Computed values

[r2SCAN] tetragonal Ti4CuAu3 in P4mm, tetragonal: energy above the hull (EAH) = 18 meV per atom, cohesive energy per atom = 4.50 eV per atom, density of states at the Fermi level = 0.51 per eV per atom, bare Sommerfeld coefficient = 9.60 mJ/(mol K²), mass per unit volume = 10.84 g/cm3, ΔHf (incl. SOC) = -0.408 eV per atom
[r2SCAN] orthorhombic Cu3Si in Cmmm, orthorhombic: energy above the hull (EAH) = 92 meV per atom, cohesive energy per atom = 4.07 eV per atom, density of states at the Fermi level = 0.27 per eV per atom, bare Sommerfeld coefficient = 2.56 mJ/(mol K²), mass per unit volume = 7.77 g/cm3
[r2SCAN] monoclinic Na3Cr2US6 in C2/m, monoclinic: energy above the hull (EAH) = 26 meV per atom, cohesive energy per atom = 4.20 eV per atom, density of states at the Fermi level = 0.08 per eV per atom, bare Sommerfeld coefficient = 2.3 mJ/(mol K²), mass per unit volume = 4.21 g/cm3, ΔHf (incl. SOC) = -1.412 eV per atom
[r2SCAN] monoclinic Ag2In8Ga in C2/m, monoclinic: cohesive energy per atom = 2.51 eV per atom, density of states at the Fermi level = 0.36 per eV per atom, bare Sommerfeld coefficient = 9.3 mJ/(mol K²), mass per unit volume = 7.42 g/cm3
[r²SCAN+U] CoMnTeO6 in P42nm: phonon contribution to the entropy (T = 50 K) = 4.5 J/(mol K), phonon contribution to the entropy (T = 100 K) = 24.3 J/(mol K), phonon contribution to the entropy (T = 200 K) = 83.7 J/(mol K), phonon contribution to the entropy (T = 298 K) = 141.3 J/(mol K), phonon contribution to the entropy (T = 600 K) = 271.8 J/(mol K), phonon contribution to the entropy (T = 1000 K) = 380.7 J/(mol K)
[r2SCAN] orthorhombic Ba(NO3)Cl in Pnma, orthorhombic: phonon contribution to the entropy (T = 50 K) = 22.2 J/(mol K), phonon contribution to the entropy (T = 100 K) = 62.4 J/(mol K), phonon contribution to the entropy (T = 200 K) = 121.8 J/(mol K), phonon contribution to the entropy (T = 298 K) = 162.0 J/(mol K), phonon contribution to the entropy (T = 600 K) = 245.4 J/(mol K), phonon contribution to the entropy (T = 1000 K) = 315.0 J/(mol K)
[r2SCAN] tetragonal RuNbO4 in I41md, tetragonal: phonon contribution to the entropy (T = 50 K) = 4.2 J/(mol K), phonon contribution to the entropy (T = 100 K) = 20.4 J/(mol K), phonon contribution to the entropy (T = 200 K) = 63.0 J/(mol K), phonon contribution to the entropy (T = 298 K) = 102.6 J/(mol K), phonon contribution to the entropy (T = 600 K) = 191.4 J/(mol K), phonon contribution to the entropy (T = 1000 K) = 264.0 J/(mol K)
[r2SCAN] Hf3Nb2Ir3 in P63/mcm: energy above the hull (EAH) = 13 meV per atom, cohesive energy per atom = 7.46 eV per atom, density of states at the Fermi level = 0.84 per eV per atom, bare Sommerfeld coefficient = 15.84 mJ/(mol K²), mass per unit volume = 14.92 g/cm3, ΔHf (incl. SOC) = -0.805 eV per atom
[r2SCAN] tetragonal La2Rh3IrGa4 in P-4m2, tetragonal: energy above the hull (EAH) = 0.0 meV per atom, cohesive energy per atom = 5.15 eV per atom, density of states at the Fermi level = 0.43 per eV per atom, bare Sommerfeld coefficient = 10.2 mJ/(mol K²), mass per unit volume = 9.34 g/cm3, ΔHf (incl. SOC) = -0.879 eV per atom
[r2SCAN] cubic Th3Co3Sb4 in I-43d, cubic: energy above the hull (EAH) = 67 meV per atom, cohesive energy per atom = 4.93 eV per atom, density of states at the Fermi level = 0.85 per eV per atom, bare Sommerfeld coefficient = 20.0 mJ/(mol K²), mass per unit volume = 10.09 g/cm3, ΔHf (incl. SOC) = -0.713 eV per atom
[r2SCAN] Gd2Si2O7 in C2/m: heat capacity at constant volume (50 K) = 33 J/(mol K), heat capacity at constant volume (100 K) = 81 J/(mol K), heat capacity at constant volume (200 K) = 150 J/(mol K), heat capacity at constant volume (298 K) = 190 J/(mol K), heat capacity at constant volume (600 K) = 243 J/(mol K), heat capacity at constant volume (1000 K) = 262 J/(mol K)
[r²SCAN, harmonic] spinel Dy2MgS4: r2SCAN ratio of the top to the bottom of the first phonon gap (1 if gapless) = 1.08, vibrational zero-point energy at the r²SCAN level = 36.6 meV per atom, r²SCAN-calculated S_vib at 298 K = 214.9 J/(mol K)